Calculated properties

At the r2SCAN with HSE06 band edges level, Na_Ca in rock-salt calcium oxide (Fm3̄m) (remark: further charges may be stable) shows an E_ZPL (electron capture, initial charge 0) of 4.50 eV, a lattice relaxation energy for electron capture by the 0 charge state of 0.85 eV, a mean phonon energy Eph for capture of an electron by the 0 charge state of 51 meV, a S (Huang–Rhys, lower bound) for e⁻ capture at q = 0 of 16.7, a classical ΔEb for nonradiative electron capture at charge 0 of 3.91 eV and an emission peak energy for radiative electron capture in charge state 0 of 3.65 eV. According to r2SCAN+rVV10 with HSE06 band edges, V_Cd in AgCdAlTe₃ (Cm) (remark: further charges may be stable) has an E_ZPL (electron capture, initial charge -1) of 0.90 eV, a lattice relaxation energy for electron capture by the -1 charge state of 0.08 eV, an emission peak energy for radiative electron capture in charge state -1 of 0.82 eV and a FWHM at 300 K of the luminescence from electron capture by a centre of charge -1 of 0.15 eV.